First-principles data

Compound, Space group, Functional, Result
(C4H4N2)(C6H2O2F4), No. 2, r2SCAN+rVV10, electron mass (along a) 2.8 m_e
Ca4SmO(BO3)3, No. 8, DFT-r2SCAN, electron mass (at 4° from c) 0.47 m_e; electron mass (along b) 0.76 m_e; electron mass (at 4° from the normal to the bc plane) 1.6 m_e
Cs2Th(SH)2S2, P-1, r2SCAN+rVV10, electron mass (at 3° from b) 0.56 m_e; electron mass (at 2° from a) 0.68 m_e; electron mass (normal to the ab plane) 16 m_e
erbium silver tungsten oxide (ErAgW2O8), No. 12, DFT-r2SCAN, electron mass (at 3° from the normal to the bc plane) 1.8 m_e; electron mass (at 3° from c) 3.2 m_e; electron mass (along b) 4.2 m_e